DFT results

* cubic diamond (C), phosphorus on a lattice site complexed with oxygen on a lattice site: DFT (r2SCAN) double donor level (2+/+) above Ev 0.30 eV, donor level (+/0) above Ev 1.50 eV, acceptor ionization energy (0/−) 2.17 eV
* Al1 C2 Cr2 Ta1 (P63/mmc, No. 194): DFT (PBEsol) (remark: the magnetic order is undecided) maximum local magnetic moment 0.74 μB, μ0M 0.00 T, modulus of the electron spin polarization P(EF) 0.00 %, energy gain of the FM state over the most stable alternative spin configuration -2 meV per magnetic atom
* O26 Si4 Sr3 Ta6 (P-62m, No. 189), antisite silicon on the tantalum sublattice, in the growth that favours it most: r²SCAN with HSE06 band edges (remark: further charges may be stable) charge-state 0 formation energy (EF at the VB maximum) 2.01 eV, charge-state -1 formation energy (EF at the VB maximum) 3.62 eV
* Cu2 Hg1 Se2 Si1 Te2 (C2, No. 5): r²SCAN+rVV10 shifted to the HSE06 gap calculated absorption edge offset above Eg 0.08 eV, threshold energy for direct absorption of 10 per micrometer 1.91 eV, α_direct at λ = 589 nm 15 per μm, maximum theoretical PV efficiency for a 0.5-micrometer-thick absorber (direct absorption only) 25.4 %
* Li2 Ni1 O7 P2 (P21, No. 4): r²SCAN+U closest P–O contact distance 1.51 Å, closest Li–O contact distance 1.90 Å, closest Ni–O contact distance 2.01 Å
* Mn2FePt9 (P-3m1): PET-OMat-S (machine-learned potential) E_form -0.32 eV per atom
* Cu4 Ge2 Mg3 (P-62m, No. 189): DFT (r2SCAN) density of electronic states at εF 0.36 per eV per atom
* KTlAg4Nb2S8 (Pm): vdW-DF-C09 directionally averaged hole effective mass (harmonic mean) 1.160 m0
* Mn1 O12 V4 (C2, No. 5): Boltzmann equation in the hybrid HSE06 relative coherence contribution to the lattice thermal conductivity at 300 K (BTE, HSE06) 22.01 %, average phonon linewidth-to-frequency ratio at 300 K from the Boltzmann transport equation with HSE06 2.97 %
* ordered ZrGe0.25Si0.75 (P21/m, No. 11): r²SCAN, Reuss's bound at 300 K r2SCAN-calculated K_Reuss at 300 K 139.5 GPa
* Al1 Co2 Cr1 (Fm-3m, No. 225), -1% biaxial strain in the (001) plane: hybrid DFT (HSE06) density of states N(E) averaged over approximately EF ± 0.2 eV 0.283 states/eV per atom, spin polarization ratio near the Fermi energy 86.62 %, maximum site-projected spin moment 1.253 μB, E_strained − E_unstrained 1.867 meV per atom, ⟨σ∥⟩ (tension positive) -2.770 GPa
* Al1 Cu9 Ga2 (P4/mmm, No. 123): DFT (r2SCAN) bulk modulus K 150 GPa
* B1 Ga1 Mn1 (Cmmm, No. 65): DFT (r2SCAN) shear modulus 92 GPa, Young's modulus of elasticity 222 GPa
* β-Al0.5In0.25Ga1.25O3/β-Ga1.75Al0.25O3 heterojunction, strained to β-Ga1.75Al0.25O3 (010): a dielectric-dependent hybrid + spin-orbit coupling (remark: this method failed a lab check: barrier for holes) barrier height for holes going from β-Al0.5In0.25Ga1.25O3 to β-Ga1.75Al0.25O3 0.0983 eV
* Ba2 F8 Pb1 (Cm, No. 8): hybrid DFT (HSE06) calculated bandgap 4.37 eV
* CoAl(110)/BAs(110) interface: r²SCAN+rVV10 minimum distance across the interface d_min 2.14 Å, interfacial dipole energy 0.05 eV
* Sc4NiIrCu2 (R-3m): DFT (r2SCAN) plasma energy 4.60 eV, root-mean-square Fermi velocity 4.89 ×10⁵ m/s, ρ0λ product 12.0 ×10⁻¹⁶ Ω m², ωp,min 4.52 eV, largest principal value of ωp 4.75 eV, resistivity–mean free path product along the best axis 11.4 ×10⁻¹⁶ Ω m²
* C11H15N5O3 (P-1, No. 2): r²SCAN+rVV10 shifted to the HSE06 gap real part of the refractive index at 589 nm with the electric field 12° off the a axis 1.54, n (λ = 589 nm, E ⊥ ac) 1.91, refractive index at 589 nm at 30° to the c axis 1.94
* KTP-type KSnO(AsO4): DFT (r2SCAN) shear modulus 41 GPa, Young's modulus of elasticity 104 GPa
* Cd1 In1 Li1 Te4 Zn1 (I-4, No. 82): hybrid DFT (HSE06) calculated Eg^dir 2.05 eV, ρ 5.18 g/cm3, energy above the convex hull of competing phases 2 meV per atom
* Fe3 Ir3 Pt1 (Cmcm, No. 63): MACE-MPA-0 (machine-learned potential) atomic volume 13.8 Å³ per atom
* ordered Mg0.75Cd0.25S0.25Se0.25Te0.5 (Cm, No. 8), at 2 GPa: DFT (PBEsol) calculated bandgap 1.58 eV
* C5H2S4 (P212121, No. 19): r²SCAN+rVV10 shifted to the HSE06 gap calculated absorption edge offset above Eg 0.37 eV, threshold energy for direct absorption of 10 per micrometer 2.89 eV, α_direct at λ = 589 nm 0.00 per μm, maximum theoretical PV efficiency for a 0.5-micrometer-thick absorber (direct absorption only) 5.8 %
* 6H-SiC (P63mc), P on C's site, site 2b at 1/3 2/3 0.71, in the growth that favours it most: r²SCAN with HSE06 band edges (remark: further charges may be stable) defect formation energy with EF halfway between the VBM and CBM 1.39 eV
* Ca2Mg(PO4)2·2H2O (P-1), at 600 K: DFT (r2SCAN) κph 2.3 W/(m K), phonon thermal conductivity of the isotopically pure crystal 2.3 W/(m K), lattice contribution to the thermal conductivity with 100 nm grains 2.2 W/(m K), lattice thermal diffusivity 0.69 mm²/s, isochoric heat capacity Cv 3.35 MJ/(m³ K)
* LiRaGaF6 (P312): DFT (r2SCAN) electron density-of-states effective mass 0.52 m0, NC (300 K) 9.3e+18 per cm³, energy separation between the two lowest conduction bands 2.49 eV, hole mass 4.2 m0, density-of-states mass md* for holes 15 m0, NV (300 K) 1.4e+21 per cm³
* a-B-Si-Ge-O (cation ratio B:Si:Ge = 39:37:24): DFT (r2SCAN) (remark: a learned potential made the glass) total dielectric constant (electronic + ionic) 4.114
* Cu1 I1 O6 Sr1 (P312, No. 149), +1.5% uniaxial strain along [1-100]: DFT (PBEsol) lowest optical-branch frequency at the BZ center (negative for an imaginary mode) 118.0 cm-1
* Al2 Ta1 W1 (Pm, No. 6): EAM (force field) (remark: doubtful: it relaxed to a cell whose proportions differ from the given one's by over 8%) lowest optical-branch frequency at the BZ center (negative for an imaginary mode) 74.64 cm-1
* CdHg3Te4 (P-43m): Stillinger-Weber (force field) ΔE_mix vs. F-43m CdTe and F-43m HgTe 0.013 meV per atom
* F11 Mn6 O1 (C2, No. 5), at 300 K: r²SCAN+U κph 3.3 W/(m K), phonon thermal conductivity of the isotopically pure crystal 3.3 W/(m K), lattice contribution to the thermal conductivity with 100 nm grains 2.9 W/(m K), lattice thermal diffusivity 1.2 mm²/s, isochoric heat capacity Cv 2.85 MJ/(m³ K), anharmonic phonon linewidth as a percentage of phonon frequency (weighted by heat capacity) 4.6
* In1 Mg1 Pd1 Y1 (F-43m, No. 216): DFT (r2SCAN) atomic volume 21.3 Å³ per atom